Computed values

vdW-DF-cx gives AcAgOSe (space group P4/nmm) a cell volume of 164.0 Å³ and a number of formula units Z of 2.

r2SCAN gives Co1 Si1 (space group No. 225) a volume of the conventional unit cell (Z = 4) of 99.11 Å³.

PBEsol gives As1 Ni3 (space group No. 139) a cell volume V (Z = 4) of 177.6 Å³.

PBE gives Cl3 V1 (space group No. 148) a unit cell volume (hexagonal axes, 24 atoms) of 679.4 Å³.

MACE-MPA-0 (machine-learned potential) gives B1 Rh3 Sc1 (space group No. 221) a unit-cell volume (5 atoms) of 69.78 Å³.

r2SCAN gives Al1 Nb5 (space group No. 65) a volume of the unit cell (Z = 2) of 211.8 Å³.

PBE+D3(BJ) predicts that Sn1 Te2 Zn1 (space group No. 160) has a cell volume (hexagonal axes) of 384.0 Å³ and a number of formula units Z of 3.

PET-OMat-S (machine-learned potential) gives N2 Ti1 Zr1 (space group No. 5) a cell volume of 263.2 Å³ and a number of formula units Z of 6.

r2SCAN+U gives LaTi3O7 (space group P21/m) a volume of the conventional unit cell (22 atoms) of 264.2 Å³.

SevenNet-0 (machine-learned potential) predicts that Se6 Sn1 Sr5 (space group No. 12) has a cell volume (24 atoms) of 742.7 Å³.

rVV10 gives Au1 S2 Sb1 (space group No. 62) a cell volume (16 atoms) of 398.6 Å³.

PBEsol predicts that Ge1 Pb2 Si1 (space group No. 160) has a unit-cell volume (hexagonal axes) of 365.1 Å³ and a number of formula units Z of 3.

PBE predicts that La1 Os4 Zr1 (space group No. 186) has a volume of the unit cell of 218.6 Å³ and a number of atoms in the cell of 12.

vdW-DF-C09 gives delta-GaSe (space group P63mc) a unit-cell volume of 397.2 Å³ and a number of atoms in the cell of 16.

PBEsol predicts that rocksalt MgSe (space group No. 225) has a conventional cell volume of 162.0 Å³ and a number of atoms in the cell of 8.

r2SCAN gives Ag1 Hg2 S2 Sc1 Se2 (space group No. 1) a cell volume V of 427.1 Å³, a number of formula units Z of 2 and a volume per atom of 26.69 Å³.